DFT results

r2SCAN run on cubic Be26CeLa in F432 finished: ħω_p = 2.78 eV, Fermi velocity v_F (rms) = 3.23 ×10⁵ m/s, resistivity–mean free path product (ρλ) = 24.3 ×10⁻¹⁶ Ω m²